First-principles data

Calculations on CsKAs2O4 (C2) with r2SCAN+D3(BJ) (remark: doubtful: it includes the strain energy of another functional's geometry) yield a formation energy of -1.6 eV atom⁻¹. Calculations on La2PdO4 (Cmce) with r²SCAN yield a formation energy of -2.8 eV atom⁻¹. Calculations on monoclinic barium strontium titanium oxide Ba3Sr2Ti5O15 (#12) with PBE0 yield a formation energy of -3.3 eV atom⁻¹. With r²SCAN, we obtain for orthorhombic LiEuBS3 (#62) a formation energy of -1.4 eV atom⁻¹.